Calculated properties

* ZnPt₉Ti₂ [P4/mmm], Ag_Pt center (site 4 of 4), 1 in every 18 substituted: PBEsol DOS near EF (about ±0.4 eV) 0.445 states/eV per atom
* TiSnPt2Se8 [P-1], Cl substituting for Se (site 4 of 4), 1 in 16: optB88-vdW DOS near EF (about ±0.4 eV) 0.303 states/eV per atom
* In₅CaO₈ [F-43m]: MS-B86bl DOS near EF (about ±0.4 eV) 0.085 states/eV per atom
* Zn₂Rh₂Ba [I4/mmm], Rhᵢ[0] center, 25 atoms per supercell: PBEsol DOS near EF (about ±0.4 eV) 0.557 states/eV per atom